As1 Ga1 In1 N1 [P3m1, No. 156] by r2SCAN => unit cell volume (Z = 1) 76.42 Å³
MgGa2Te4 [I-42m] by HSE06 => unit cell volume 452.9 Å³, number of formula units Z 2
Y3Ni3Ga8 [Cm] by r2SCAN => unit cell volume 481.0 Å³, number of formula units Z 2
Al1 Ga1 Sb2 [R3m, No. 160] by r2SCAN => unit cell volume (hexagonal axes, 24 atoms) 701.2 Å³
Ca1 Se5 Ti2 [C2, No. 5] by HSE06 => unit cell volume (Z = 6) 1198 Å³, volume per atom 24.95 Å³
BaAsF [Cmcm] by SevenNet-l3i5 (machine-learned potential) => unit cell volume 289.4 Å³, number of atoms in the cell 12, volume per atom 24.12 Å³
lonsdaleite germanium by GFN1-xTB (tight binding) => unit cell volume 97.39 Å³, number of atoms in the cell 4
Mo5 W1 [Cmmm, No. 65] by r2SCAN+SOC => unit cell volume (Z = 2) 188.3 Å³
Cd2 S1 Se1 [P3m1, No. 156] by r2SCAN => unit cell volume 217.3 Å³, number of atoms in the cell 8, volume per atom 27.16 Å³
Co6 Ga1 In2 Sc3 [C2/m, No. 12] by r2SCAN+rVV10 => unit cell volume (Z = 2) 333.7 Å³
Cu6 Rh1 [Fmmm, No. 69] by PBEsol => unit cell volume (Z = 4) 333.1 Å³
Fe1 Ga1 Mn1 Ni1 [F-43m, No. 216] by HISS (remark: doubtful) => unit cell volume 209.9 Å³, number of formula units Z 4
Bi1 Li1 Mg1 [P6_3mc, No. 186] by r2SCAN+D3(BJ) => unit cell volume 150.0 Å³, number of formula units Z 2
Fe3 Ni1 Pd1 Pt1 [Pmm2, No. 25] by PET-OMat-S (machine-learned potential) => unit cell volume (Z = 1) 78.25 Å³
Co1 Nb1 P2 [P6_3/mmc, No. 194] by r2SCAN => unit cell volume 110.4 Å³, number of atoms in the cell 8, volume per atom 13.80 Å³
Pd1 Sr2 [Pnma, No. 62] by r2SCAN => unit cell volume (12 atoms) 392.6 Å³, volume per atom 32.72 Å³